Sc2Pt5Zn (space group #55) by r²SCAN → average Bader charge of Sc 1.71 e, average Bader charge of Pt -0.77 e, average Bader charge of Zn 0.45 e
MgHf3Ni8 (space group #160) by r²SCAN → absorption cross section per unit volume of a small sphere in water from 400 to 700 nm 15 μm²/μm³, absorption cross section per unit volume of a small sphere in water from 700 to 1350 nm 3.1 μm²/μm³
scheelite-type KTcO4, under biaxial strain of -1.6% in the (001) plane by PBEsol → low-frequency dielectric constant 6
RbNaTiBr6 (space group P312) by r2SCAN+rVV10 → ΔE_hull 68 meV/atom, E_coh per atom 3.31 eV/atom, theoretical density 3.39 g cm⁻³
CaBiIn2O6 (space group R3) by r²SCAN → hole eff. mass (ab plane) 7.3 m_0
ordered Mg0.5Zn0.5Se0.5S0.5 (space group #156), calculated at 300 K by r²SCAN → cubic-to-harmonic force ratio in percent at classical thermal displacements 22, Γ_4ph as a percentage of Γ_total for heat-carrying phonons 13, coherences' conductivity κC as a percentage of total lattice thermal conductivity 0.00
CrRh4Pt (space group Pmmm) by r²SCAN → PDOS(EF) of chromium 3d orbitals per eV per atom of Cr 0.74, PDOS(EF) of rhodium 4d orbitals per eV per atom of Rh 1.27, PDOS(EF) of platinum 5d orbitals per eV per atom of Pt 0.73
VO2 (space group #2) by r2SCAN+U → Néel point 68 K, mean-field estimate of the ordering temperature 127 K, ΘCW -51 K, spin wave (SW) bandwidth WSW 37 meV, max. magnon speed 11 km s⁻¹, magnon velocity (minimum) 4.5 km s⁻¹ [experimental value: VO2 (rutile, P42/mnm): Curie-Weiss temperature -720 K (magnetic susceptibility)]
Ba2GaSe4 (space group #14) by HSE06+D3 → formation energy per atom -1.7 eV/atom
SiSe2 (space group #122), O on the Se site (OSe) by r2SCAN+rVV10 with HSE06 band edges → (2-/0) charge transition level above the VBM 3.06 eV, (2-/0) charge transition level below the CBM 0.21 eV
ZrS3 (space group #11) by r²SCAN → Tr(ε∞)/3 7.00, orientationally averaged static dielectric constant ε(0) 10.1, average polar phonon energy 39 meV, mean phonon energy 30 meV
CaNbPd6 (space group #123) by r²SCAN → bare conduction-electron plasma energy Ep 3.31 eV, minimum unscreened plasma energy over polarizations 2.57 eV, lowest volume plasmon energy Ep 9.13 eV, negative of the ratio of the real to the imaginary part of the permittivity at 633 nm 0.01, αs (opaque sample) 43 %, T_lum (film thickness 10 nm) 15 %
CsHoCoSe3 (space group #63), calculated at 600 K by r2SCAN+rVV10 → κ_lat (a axis) 1.3 W/m·K, lattice thermal conductivity along the b axis 0.38 W/m·K, lattice thermal conductivity κl in the c direction 0.70 W/m·K
huntite-type TmAl3(BO3)4 by r²SCAN → phonon cut-off frequency ν_max 1467 cm^-1, zone-center wavenumber νLO of the highest longitudinal mode 1467 cm^-1, arithmetic mean of the phonon frequencies 587 cm^-1, ΘD from the first moment of the phonon DOS 1126 K, width of the largest phonon bandgap 206 cm^-1, ZPVE 109.2 meV/atom
rock-salt TlCl by PBEsol → average ε∞ 4.661, long-wavelength index of refraction (isotropic average) 2.159, ne − no 0.000 [experimental value: TlCl (Pm-3m): electronic permittivity 5.1 (square of refractive index), refractive index 2.193 (single crystal)]
ordered InAs0.25P0.75 (space group #221) by HSE06 → atomic volume 21 Å^3/atom
LaGaSe2 (space group #8), calculated at 600 K by r2SCAN+rVV10 → cubic-to-harmonic force ratio in percent at classical thermal displacements 27, Γ_4ph as a percentage of Γ_total for heat-carrying phonons 10, coherences' conductivity κC as a percentage of total lattice thermal conductivity 14
Rb2CeNp2S6 (space group #12) by r2SCAN+rVV10 → m*_DOS (electrons) 2.9 m_0, 300 K effective density of conduction-band states NC 1.2e+20 cm⁻³, energy offset of the next same-spin conduction band 0.03 eV, energy offset to the CBM of the other spin channel 0.77 eV, hole eff. mass 7.6 m_0, effective hole mass for density of states calculations 9.0 m_0
Sc4Cu2AgGa (space group #166) by r²SCAN (remark: metallic, and in good metals electrons carry most of the heat) → K/G 2.28, longitudinal sound velocity 5.14 km s⁻¹, speed of sound (transverse waves) 2.70 km s⁻¹, average elastic wave velocity vm 3.02 km s⁻¹, characteristic Debye temperature Θ 342 K, minimum phonon thermal conductivity 0.85 W/m·K
BaMnGeS4 (space group #43) by r2SCAN+rVV10 → average volume of barium atoms by Bader partitioning 26.7 Å3, average volume of manganese atoms by Bader partitioning 14.4 Å3, average volume of germanium atoms by Bader partitioning 12.8 Å3, average volume of sulfur atoms by Bader partitioning 31.0 Å3
Y4Ga2O9 (space group #14) by r²SCAN → magnetic moment 0.0 μB/atom
m-ZrO2, Ge-C pair (GeZr–CO) by HSE06 → metastable (1+/2+) charge transition level above the VBM 3.66 eV, metastable (1+/2+) charge transition level below the CBM 1.54 eV, metastable (0/1+) charge transition level above the VBM 3.24 eV, metastable donor ionization energy (0/1+) 1.97 eV, metastable acceptor ionization energy (1-/0) 3.37 eV, metastable (1-/0) charge transition level below the CBM 1.84 eV
Sc2WMo4 (space group I4/mmm) by r²SCAN → calculated Eg 0.0 eV
Cu2HfSe3 (space group C2/m), temperature: 900, bands: hse06, carriers: holes, doping: 19 by AMSET without the carriers' screening of phonons (r2SCAN's bands fitted to HSE06's, with spin-orbit coupling) → AMSET thermopower at 900 K for 10¹⁹ cm⁻³ hole doping 492 μV/K, AMSET power factor S²σ at optimal hole doping at 900 K 18.9 μW/(cm K²), (S²σ)_max for hole doping along the highest-PF axis (AMSET, T = 900 K) 39.5 μW/(cm K²), AMSET peak σS² along the most favorable axis divided by σS² along the least favorable axis at equal p-type doping and 900 K 5.0, maximum p-type thermoelectric figure of merit at 900 K (assumed κL) 0.78
Sr2LaSbO6 (space group #148) by r²SCAN → elastic constant C15 -5.0 GPa
W2IrCo (space group #139) by r²SCAN → formation energy per atom 0.0 eV/atom
C6H6In2F2O4 (space group #2) by r2SCAN+D3(BJ) → calculated Eg 3.6 eV
Co2HfGa (space group P4/mmm), +3% biaxial strain in the (001) plane, other dimensions held by HSE06 → lowest zone-centre optic mode frequency (negative when imaginary) 93.00 cm^-1
Ir2CoNi (space group C2/m), +1.5% uniaxial strain along [100] by LDA (VWN) → density of states within about 0.2 eV of the Fermi energy 1.475 states/eV per atom, mean carrier speed at the Fermi energy 3.112 10⁵ m/s, degree of spin polarisation around EF -10.61 %, maximum site-projected spin moment 1.541 μ_B
Fe3GeTe2 (space group #194) by r2SCAN+rVV10 → theoretical density 7.05 g cm⁻³, E_hull (compound itself excluded from the hull) 18 meV/atom, E_coh per atom 4.05 eV/atom, electronic DOS g(EF) 0.38 per eV per atom [experimental value: density 7.3 g/cm³ (hexagonal, calculated from X-ray cell)]
TiPd6Ag (space group #123) by r²SCAN → absorptive part of the interband relative permittivity at 0.5 eV 49, absorptive part of the interband relative permittivity at 0.75 eV 55, absorptive part of the interband relative permittivity at 1 eV 35, absorptive part of the interband relative permittivity at 1.25 eV 31, absorptive part of the interband relative permittivity at 1.5 eV 37, absorptive part of the interband relative permittivity at 2 eV 38
I41/a SrWO4(101) on R-3c Al2O3(01-12) by r2SCAN+rVV10 → work per unit area to separate the interface into two free surfaces 0.939 J/m², d_min (film–substrate) 1.88 Å, interface dipole Δ -1.99 eV